DFT results

r²SCAN gives TiIr6Al5 (space group Immm) an intraband plasma frequency of 3.30 eV, a r.m.s. Fermi speed of 4.72 ×10⁵ m/s, a λ × ρ0 of 22.6 ×10⁻¹⁶ Ω m², a minimum plasma frequency of 1.45 eV, a largest principal value of ωp of 5.25 eV and a resistivity × MFP along the best axis of 9.02 ×10⁻¹⁶ Ω m². r²SCAN predicts that Sr2AuIn (space group P4/mmm) has an intraband plasma frequency of 4.59 eV, a r.m.s. Fermi speed of 6.07 ×10⁵ m/s, a λ × ρ0 of 16.4 ×10⁻¹⁶ Ω m², a minimum plasma frequency of 3.93 eV, a largest principal value of ωp of 4.88 eV and a resistivity × MFP along the best axis of 15.3 ×10⁻¹⁶ Ω m². r²SCAN predicts that GaNbS2 (space group P-6m2) has an intraband plasma frequency of 2.11 eV, a r.m.s. Fermi speed of 5.41 ×10⁵ m/s and a λ × ρ0 of 60.1 ×10⁻¹⁶ Ω m². r²SCAN predicts that Hf4FeP (space group P4/mcc) has an intraband plasma frequency of 2.83 eV, a r.m.s. Fermi speed of 2.83 ×10⁵ m/s, a λ × ρ0 of 20.3 ×10⁻¹⁶ Ω m², a minimum plasma frequency of 2.15 eV, a largest principal value of ωp of 3.85 eV and a resistivity × MFP along the best axis of 13.0 ×10⁻¹⁶ Ω m². r²SCAN predicts that CaMn2Si2C (space group P4/mmm) has an intraband plasma frequency of 2.60 eV, a r.m.s. Fermi speed of 2.93 ×10⁵ m/s, a λ × ρ0 of 23.9 ×10⁻¹⁶ Ω m², a minimum plasma frequency of 1.56 eV, a largest principal value of ωp of 2.99 eV and a resistivity × MFP along the best axis of 18.6 ×10⁻¹⁶ Ω m². r²SCAN gives Ti5Ta2Nb4 (space group C2/m) an intraband plasma frequency of 3.44 eV, a r.m.s. Fermi speed of 2.33 ×10⁵ m/s, a λ × ρ0 of 10.6 ×10⁻¹⁶ Ω m², a minimum plasma frequency of 2.48 eV, a largest principal value of ωp of 4.27 eV and a resistivity × MFP along the best axis of 7.02 ×10⁻¹⁶ Ω m². r²SCAN gives Ir7Si (space group Fm-3m) an intraband plasma frequency of 7.21 eV, a r.m.s. Fermi speed of 6.81 ×10⁵ m/s and a λ × ρ0 of 7.02 ×10⁻¹⁶ Ω m². r²SCAN gives Zr3Ru4Zn (space group R-3m) an intraband plasma frequency of 4.16 eV, a r.m.s. Fermi speed of 5.40 ×10⁵ m/s, a λ × ρ0 of 16.8 ×10⁻¹⁶ Ω m², a minimum plasma frequency of 4.10 eV, a largest principal value of ωp of 4.28 eV and a resistivity × MFP along the best axis of 15.3 ×10⁻¹⁶ Ω m². r²SCAN predicts that Sc10In3Bi3 (space group P-62m) has an intraband plasma frequency of 1.38 eV, a r.m.s. Fermi speed of 2.00 ×10⁵ m/s, a λ × ρ0 of 54.0 ×10⁻¹⁶ Ω m², a minimum plasma frequency of 1.11 eV, a largest principal value of ωp of 1.50 eV and a resistivity × MFP along the best axis of 47.2 ×10⁻¹⁶ Ω m². r²SCAN predicts that CaLaRh4In2 (space group P-6m2) has an intraband plasma frequency of 3.27 eV, a r.m.s. Fermi speed of 3.97 ×10⁵ m/s, a λ × ρ0 of 19.7 ×10⁻¹⁶ Ω m², a minimum plasma frequency of 2.70 eV, a largest principal value of ωp of 3.52 eV and a resistivity × MFP along the best axis of 17.8 ×10⁻¹⁶ Ω m². r²SCAN gives Ca2CuSi3 (space group Fmmm) an intraband plasma frequency of 2.01 eV, a r.m.s. Fermi speed of 4.99 ×10⁵ m/s, a λ × ρ0 of 62.1 ×10⁻¹⁶ Ω m², a minimum plasma frequency of 1.58 eV, a largest principal value of ωp of 2.29 eV and a resistivity × MFP along the best axis of 50.0 ×10⁻¹⁶ Ω m². r²SCAN gives Pd15Cu4Au (space group P4/mmm) an intraband plasma frequency of 5.63 eV, a r.m.s. Fermi speed of 3.91 ×10⁵ m/s, a λ × ρ0 of 7.61 ×10⁻¹⁶ Ω m², a minimum plasma frequency of 5.43 eV, a largest principal value of ωp of 5.72 eV and a resistivity × MFP along the best axis of 7.38 ×10⁻¹⁶ Ω m². r²SCAN predicts that Cu2PtAl (space group F-43m) has an intraband plasma frequency of 8.38 eV, a r.m.s. Fermi speed of 10.8 ×10⁵ m/s and a λ × ρ0 of 7.56 ×10⁻¹⁶ Ω m². r²SCAN gives Ba5Pd6 (space group Cmmm) an intraband plasma frequency of 1.66 eV, a r.m.s. Fermi speed of 4.30 ×10⁵ m/s, a λ × ρ0 of 82.8 ×10⁻¹⁶ Ω m², a minimum plasma frequency of 1.25 eV, a largest principal value of ωp of 2.22 eV and a resistivity × MFP along the best axis of 50.5 ×10⁻¹⁶ Ω m². r²SCAN gives Y3MgN (space group R-3c) an intraband plasma frequency of 1.06 eV, a r.m.s. Fermi speed of 1.55 ×10⁵ m/s, a λ × ρ0 of 76.1 ×10⁻¹⁶ Ω m², a minimum plasma frequency of 0.99 eV, a largest principal value of ωp of 1.09 eV and a resistivity × MFP along the best axis of 72.3 ×10⁻¹⁶ Ω m². r²SCAN gives Sc3Pd2CuIn3 (space group P-62m) an intraband plasma frequency of 3.40 eV, a r.m.s. Fermi speed of 4.17 ×10⁵ m/s, a λ × ρ0 of 20.4 ×10⁻¹⁶ Ω m², a minimum plasma frequency of 2.28 eV, a largest principal value of ωp of 4.93 eV and a resistivity × MFP along the best axis of 11.1 ×10⁻¹⁶ Ω m².